Calculations on the Sb_Ga defect in gallium aluminum antimonide Ga2AlSb3 in I-4m2, No. 119 (in the growth limit that most favours this defect) with r2SCAN+rVV10 with HSE06 band edges yield a formation energy with Fermi level at valence band top (charge +2) of 0.63 eV, a formation energy with Fermi level at valence band top (charge +1) of 0.95 eV, a formation energy with Fermi level at valence band top (charge 0) of 1.71 eV, a formation energy with Fermi level at valence band top (charge -1) of 2.88 eV, a formation energy with Fermi level at valence band top (charge -2) of 4.22 eV and a formation energy with Fermi level at valence band top (charge -3) of 5.76 eV. Calculations on Sr2MgS3 in Pnma with r2SCAN + SOC yield a valence spin splitting of 0.00 meV, a valence spin splitting coefficient α of 0.00 eV Å, a conduction spin splitting of 0.00 meV and a conduction spin splitting coefficient α of 0.00 eV Å. With r2SCAN+rVV10, we obtain for MnS6F2 in C2/m, No. 12 (opposite spins on successive (010) layers) a volume of 18.4 Å³ per atom. With MACE-MPA-0 (machine-learned potential), we obtain for Zr3PtNiCuAl3 in P-6 a shear modulus (Hill average) of 49.24 GPa, a Young's modulus (Hill average) of 131.2 GPa, an elastic constant C11 of 189.1 GPa, an elastic constant C12 of 86.10 GPa, an elastic constant C13 of 116.5 GPa and an elastic constant C33 of 154.2 GPa. Calculations on Ti2BiSe in P21/c with DFT-r2SCAN yield a net magnetic moment of 0.00 μB per atom. Calculations on the potassium thallium selenide KTlSe3 in Cmc21, No. 36 with DFT-HSE06 yield a mean electron effective mass of 0.30 electron masses. Calculations on ScTaIr6 intermetallic in P4/mmm, No. 123 with DFT-r2SCAN yield a resistivity times mean free path along worst axis of 9.00 ×10⁻¹⁶ Ω m². Calculations on LiYSiO4 in P21/c, No. 14 with r2SCAN shifted to the HSE06 gap yield an onset of direct absorption at 1 per μm of 7.49 eV, a calculated onset above band gap of 0.51 eV, an onset of direct absorption at 10 per μm of 7.94 eV, a direct absorption at 589 nm of 0.00 per μm and an efficiency of an ideal solar cell 0.5 μm thick by direct absorption of 0.0 %. With DFT-r2SCAN, we obtain for RbB18N18(N3) in Pm, No. 6 a net magnetic moment of 0.00 μB per atom. Calculations on CuCo3(PO4)4 in Pm, No. 6 with r2SCAN+U yield a bulk modulus of 47 GPa. Calculations on the lead manganese bromide PbMnBr6 in P-31m, No. 162 with r2SCAN+U+rVV10 yield an electron density of states mass of 10 m_e, an effective density of conduction states at 300 K of 7.9e+20 per cm³, a distance to the next conduction band of its spin of 0.00 eV, a distance to the conduction bottom of the other spin of 2.17 eV, a hole mass of 1.0 m_e and a hole density of states mass of 1.4 m_e. Calculations on holes in BaY2Si3O10 in P21/m, No. 11 with HSE06 + SOC (remark: The holes are so heavy that they may hop rather than move in bands, which the calculation assumes) yield a Seebeck coefficient at 900 K (doping 1e+18 per cm³) of 822 μV/K, a Seebeck coefficient at 900 K (doping 1e+19 per cm³) of 624 μV/K, a Seebeck coefficient at 900 K (doping 1e+20 per cm³) of 426 μV/K and a Seebeck coefficient at 900 K (doping 1e+21 per cm³) of 228 μV/K. With r2SCAN+rVV10, we obtain for In3Sn intermetallic in Pm-3m, No. 221 a spin polarisation of the current, negative for the minority spin of 0.00 %, a root-mean-square Fermi velocity of 14.41 10⁵ m/s, a lowest plasma frequency of any direction of 9.99 eV, a resistivity times mean free path of 7.5 10⁻¹⁶ Ω m², a resistivity times mean free path, along the best axis of 7.5 10⁻¹⁶ Ω m² and a resistivity times mean free path, along the worst axis of 7.5 10⁻¹⁶ Ω m². Calculations on the hafnium cobalt arsenide HfCoAs in Pnma, No. 62 with DFT-r2SCAN yield an electrons per atom (filled shells, Hf 5d) of 3.3, a band centre from the Fermi level (filled shells, Hf 5d) of -3.25 eV, an electrons per atom (filled shells, Co 3d) of 8.0, a band centre from the Fermi level (filled shells, Co 3d) of -1.84 eV, an electrons per atom (filled shells, As 4s) of 1.4 and a band centre from the Fermi level (filled shells, As 4s) of -12.89 eV. Calculations on ordered Al0.625Ga0.375P0.5As0.5 in P1, No. 1 (ε_[100] = -3%, uniaxial) with GFN1-xTB (tight binding) yield a volume of 17.6 Å³ per atom. Calculations on the copper cobalt fluoride Cu2CoF6 in C2/m, No. 12 with r2SCAN+U yield a nearest neighbours (Cu–F) of 1.87 Å and a nearest neighbours (Co–F) of 1.97 Å. Calculations on the (001) face of CaNiGa2 intermetallic in Cmcm, No. 63 (6.9 Å thick film) with DFT-PBEsol yield a work function of 3.97 eV. Calculations on Zr3Se2S in R32, No. 155 with DFT-HSE06 yield a bulk modulus of 137 GPa. With r2SCAN+rVV10, we obtain for C12H10Co2O11S2 in C2/c an elastic constant (C11) of 204 GPa, an elastic constant (C12) of 43.0 GPa, an elastic constant (C13) of 36.6 GPa, an elastic constant (C22) of 37.8 GPa, an elastic constant (C23) of 20.9 GPa and an elastic constant (C33) of 44.4 GPa. With DFT-r2SCAN, we obtain for PdPt6Ag intermetallic in Amm2, No. 38 an interband ε2 (3 eV) of 11 and an interband ε2 (5 eV) of 5.3. Calculations on Ti4Nb7Mo intermetallic in I4/mmm, No. 139 with DFT-PBEsol yield a lowest optical phonon at the zone centre (negative if imaginary) of -32.94 cm⁻¹. With DFT-r2SCAN, we obtain for the (001) surface of Zr2Pd3Cd in P4/mmm a surface energy of 1.14 J/m². With DFT-PBEsol, we obtain for a two-dimensional crystal of ordered Hf0.75Ti0.25S2 (-1.5% in-plane biaxial strain) an energy relative to the unstrained cell of 5.198 meV/atom and a mean in-plane stress, positive in tension of -1.581 N/m. With DFT-r2SCAN, we obtain for CaAuZn intermetallic in Imm2, No. 44 a states at the Fermi level per eV per atom of its element (Ca 3d) of 0.47, a states at the Fermi level per eV per atom of its element (Au 5d) of 0.050 and a states at the Fermi level per eV per atom of its element (Zn 3d) of 0.005.